Computed values

When AcVAsO₆ (P312) is calculated with r2SCAN+U, the per-atom electron population of the occupied Ac(6d) states is 0.9, the barycentre of the filled part of the Ac 6d band referenced to the valence band edge E_v is -4.18 eV, the per-atom electron population of the occupied Ac(5f) states is 0.4, the barycentre of the filled part of the Ac 5f band referenced to the valence band edge E_v is -3.49 eV, the per-atom electron population of the occupied V(3d) states is 2.9 and the barycentre of the filled part of the V 3d band referenced to the valence band edge E_v is -3.36 eV. When FeInF₅ (Immm) is calculated with r2SCAN+U, the per-atom electron population of the occupied F(2p) states is 5.6 and the barycentre of the filled part of the F 2p band referenced to the valence band edge E_v is -4.25 eV. When CTGS (Ca₃Ga₃TaSi₂O₁₄) is calculated with r2SCAN shifted to the HSE06 gap, the real part of the refractive index at 589 nm with the electric field perpendicular to c is 1.78 and the refractive index n_c at 589 nm is 1.83. We ran DFT (r2SCAN) on MgGa₂SnAs₄ (I4̄2m) (remark: signs depend on the cell's orientation) and found that its second-order NLO tensor element d14 is 120 pm/V. When YPd₅Au₂ (I4/mmm) is calculated with DFT (r2SCAN), the rigidity modulus is 46.2 GPa, the modulus of elasticity is 126 GPa, the transverse contraction ratio is 0.36, the mass density is 12.6 g/cm³, the incompressibility K is 149 GPa and the universal anisotropy index (5G_V/G_R + K_V/K_R − 6) is 1.2. When La₃Pd₂Al₉ (Immm) is calculated with DFT (r2SCAN), the worst-axis ρ_0λ is 44.3 ×10⁻¹⁶ Ω m². When PuZrAs₂ (R3̄m) is calculated with DFT (r2SCAN), the magnetic moment is 0.00 Bohr magnetons per atom. When NiAsF (P2₁) is calculated with r2SCAN and PBEsol+U, the piezoelectric stress coefficient e_33 maximized over crystal orientation is 0.19 C/m2, the largest longitudinal piezoelectric charge coefficient is 5.1 pC/N, the highest shear-mode piezoelectric charge coefficient is 7.9 pC/N, the absolute hydrostatic piezoelectric constant d_h is 0.0 pC/N, the effective g_33 along the optimum direction is 10.7 mV m/N and the max. coupling kt² is 0.1 %.